First-principles data

crystal	space group	case	method	remark	result
CaNiGeN	P4/nmm	double counting: fixed, bands: r2scan, kelvin: 600	r²SCAN+DMFT at 600 K with a fixed double counting, paramagnetic	-	E_g (DMFT, paramagnetic) 0.0 eV; DMFT mass enhancement 1.13; γ per formula unit (DMFT) 3.4 mJ/(mol K²); DMFT long-time local moment along one axis in the paramagnetic state, maximum over sites 0.02 Bohr magnetons; largest instantaneous local magnetic moment along one axis from DMFT 0.976 Bohr magnetons
BAsF6	P1	-	r²SCAN+rVV10	-	mean atomic volume 13.2 Å³/atom
Pd3Pt3Cu4	P2/m	1 + 1 superlattice	r²SCAN+D3(BJ)-ATM	-	mean atomic volume 13.7 Å³/atom
C4H8N2S2	C2/c	-	GW (G0W0 from r²SCAN)	-	calculated direct gap E_g,dir 6.339 eV
Rb3NiO3	C2/m	-	r²SCAN+U	-	electron density-of-states effective mass 15 mₑ; effective density of states in the conduction band at 300 K 1.4e+21 per cm³; energy separation to the next conduction band of the same spin 0.03 eV; hole eff. mass 8.3 mₑ; effective hole mass for density of states calculations 6.3 mₑ; effective density of states in the valence band at 300 K 4e+20 per cm³
Rb2Pd2Hg	R-3m	-	r²SCAN+rVV10	-	interband contribution to ε_2 at 0.5 eV 30; interband contribution to ε_2 at 0.75 eV 9.8; interband contribution to ε_2 at 1 eV 5.4; interband contribution to ε_2 at 1.25 eV 4.7; interband contribution to ε_2 at 1.5 eV 4.3; interband contribution to ε_2 at 2 eV 3.6
UReB3	P6_3/mmc	+2.4% uniaxial strain along [11-20]	r²SCAN+SOC	-	DOS near E_F (about ±0.2 eV) 0.848 states/eV per atom; strain-induced change in total energy 10.41 meV per atom; uniaxial normal stress (compression negative) 11.82 GPa
Ba2Pt5Si4	C2/m	-	r2SCAN meta-GGA	-	real permittivity ε′ at 633 nm 3.2; dielectric loss factor ε″ at 633 nm wavelength 14
Ca4YO(BO3)3	Cm	holes	r²SCAN+SOC	-	Seebeck coefficient S at T = 900 K and doping concentration 1e+18 cm⁻³ 794 uV/K; Seebeck coefficient S at T = 900 K and doping concentration 1e+19 cm⁻³ 595 uV/K; Seebeck coefficient S at T = 900 K and doping concentration 1e+20 cm⁻³ 397 uV/K; Seebeck coefficient S at T = 900 K and doping concentration 1e+21 cm⁻³ 199 uV/K
Cu2ScAlSe4	I-42m	-	PET-OMat-S (machine-learned potential)	-	min. optical phonon freq. at Γ (imag. as negative) 54.43 cm^-1
ScSb3Te6	R-3m	-	r²SCAN+SOC	-	SOC-induced valence-band spin splitting 0.00 meV; spin-splitting coefficient α_VB 0.00 eV Å; conduction-band spin splitting Δ_c 0.00 meV; conduction band spin splitting parameter α_c 0.00 eV Å
Sr3P14	P2_1/c	small hole polaron	r2SCAN meta-GGA	-	stabilisation energy of the self-trapped state 0.08 eV; level position above the VBM 0.58 eV; distortion energy E_dist 0.50 eV
K2CaBr4	I4/mmm	on the lattice of Rb2CaBr4	HSE06 hybrid DFT	-	calculated direct gap E_g,dir 5.186 eV; harmonic mean of the directional hole effective masses 2.038 mₑ
CsNaNpBr6	P-31c	-	r²SCAN+rVV10	-	modulus of the Np atomic spin moment with SO coupling 2.82 Bohr magnetons; total spin magnetic moment with spin-orbit coupling 2.88 μB per formula unit
RuIr3	I4/mmm	-	r²SCAN+SOC	-	calculated band gap 0.00 eV
Sr2BiO4	Pbam	-	r2SCAN meta-GGA	-	mean atomic volume 16.2 Å³/atom
Y2CmN3	P-3m1	-	r2SCAN meta-GGA	-	solar-weighted absorptance of an optically thick sample 72 %; visible light transmittance of a 10 nm film 57 %; hyperbolic bandwidth 0.00 eV; interband ε_2 averaged over 800–2500 nm 6.2
NpRu2Ge2	I4/mmm	-	HSE06 hybrid DFT	-	DOS near E_F (about ±0.2 eV) 0.355 states/eV per atom; spin polarization P close to the Fermi level 14.05 %; maximum spin magnetic moment on a single atom 3.768 Bohr magnetons
CaAs2O6	P-31m	O-site vacancy (V_O)	r²SCAN with HSE06 band edges	further charges may be stable	zero-phonon line (ZPL) for hole capture at q = 0 2.89 eV; relaxation energy E_rel (hole capture, initial charge 0) 1.51 eV; mean phonon energy ħω for hole capture at q = 0 53 meV; lower limit of the Huang-Rhys parameter for hole capture at q = 0 28.7; classical hole capture barrier (q = 0) 0.31 eV; PL peak position for radiative hole capture by the 0 charge state 1.37 eV
ScGeMoO6	P4_2nm	-	r²SCAN+U	-	vibrational free energy at 50 K 74 meV per atom; vibrational free energy at 100 K 73 meV per atom; vibrational free energy at 200 K 67 meV per atom; vibrational free energy at 298 K 54 meV per atom; vibrational free energy at 600 K -20 meV per atom; vibrational free energy at 1000 K -173 meV per atom
ScCuZn4	Pmma	-	r2SCAN meta-GGA	-	volume-normalized absorption cross section of a small nanosphere in water (400–700 nm) 15 μm²/μm³; volume-normalized absorption cross section of a small nanosphere in water (700–1350 nm) 5.1 μm²/μm³
SrHfO3	P4mm	-	r2SCAN meta-GGA	-	B_0 169 GPa
sulvanite Cu3NbTe4	P-43m	-	r²SCAN+rVV10	-	net magnetization 0.00 μB per atom
CsTl2U3S8	Cm	-	r²SCAN+rVV10	-	magnetic polarization J 0.13 T
BTeF	Amm2	-	PET-MAD-S 1.6+D3(BJ) (machine-learned potential)	-	VRH shear modulus G 7.85 GPa; E_VRH 20.25 GPa; polycrystalline Poisson's ratio ν (Hill average) 0.289
Ba2MgBiSb	Cmc2_1	interstitial H (H_i)	r²SCAN+rVV10 with HSE06 band edges	-	charge-state transition level (+/−) referenced to the VBM 0.42 eV; charge-state transition level (+/−) under the CBM 0.77 eV
Fe15Ni	Pm-3m	-	r2SCAN meta-GGA	-	net magnetization 2.53 μB per atom
MgAl2Te4	I-4	-	r²SCAN+rVV10	-	energy above the convex hull 0.0 meV per atom; cohesive energy of the solid 3.45 eV/atom; mass density 4.33 g cm⁻³; formation energy with SOC -0.679 eV/atom
NaSr2BiO	P4/mmm	-	r²SCAN+rVV10	-	energy above the convex hull 21 meV per atom; cohesive energy of the solid 3.83 eV/atom; mass density 5.64 g cm⁻³; formation energy with SOC -1.732 eV/atom
HfZrO4	I4_1md	-	r2SCAN meta-GGA	-	√⟨u_c²⟩ of Hf at 298 K 0.068 Å; r.m.s. amplitude of thermal vibration of Hf transverse to the c-axis at T = 298 K 0.069 Å; √⟨u_c²⟩ of Zr at 298 K 0.065 Å; r.m.s. amplitude of thermal vibration of Zr transverse to the c-axis at T = 298 K 0.068 Å; √⟨u_c²⟩ of O at 298 K 0.073 Å; r.m.s. amplitude of thermal vibration of O transverse to the c-axis at T = 298 K 0.091 Å
glassy O0.7143Nb0.2857	-	N on the O site (N_O), mean over sites	HSE06 hybrid DFT	this method failed its lab check; a learned potential made the glass	charge-state transition level (+/0) referenced to the VBM 3.01 eV; donor ionization energy (+/0) 1.30 eV; acceptor ionization energy (0/−) 1.72 eV; charge-state transition level (0/−) under the CBM 2.59 eV; charge-state transition level (+/−) referenced to the VBM 2.37 eV; charge-state transition level (+/−) under the CBM 1.95 eV
IrCuB	Fdd2	(210) surface	r2SCAN meta-GGA	-	electron work function 5.03 eV